Task: estimate the r2SCAN+rVV10 result for a film of Cu₂ZnSnS₄(100) on SrO(100).
Answer: closest atomic contact across the interface 3.05 Å

Task: estimate the r2SCAN result for Ni12GeSi3 (P4/mmm).
Answer: Si 3p PDOS per atom integrated over occupied states 3.0 and occupied Si 3p band center relative to the Fermi level -5.13 eV

Task: estimate the r2SCAN+rVV10 result for AlSe (P6₃mc) (at T = 600 K).
Answer: phonon thermal conductivity along the a axis 16 W/(m K), b-axis lattice thermal conductivity 16 W/(m K) and lattice thermal conductivity along the c axis 0.77 W/(m K)

Task: estimate the r2SCAN+rVV10 with HSE06 band edges result for a Nb(110) contact on cubic CdS(110) (remark: this method failed a lab check: a barrier's change between two metals on one substrate).
Answer: electron barrier height -0.164 eV and hole barrier height 2.27 eV

Task: estimate the r2SCAN+rVV10 result for a film of Pd₂Si(112̄1) on BaSb₂O₆(112̄0).
Answer: closest atomic contact across the interface 1.60 Å and interfacial dipole shift -0.0892 eV

Q: What does B3LYP give for Sc5Ge3 (P63/mcm)?
A: The enthalpy of formation is -0.86 eV atom⁻¹.

Task: estimate the r2SCAN+U result for K₄MnNp₃O₁₂ (Im3̄m).
Answer: magnetic moment 0.00 μB per atom

Task: estimate the r2SCAN result for Sr₂Ga₃Al (P6̄m2).
Answer: bulk modulus B_0 46 GPa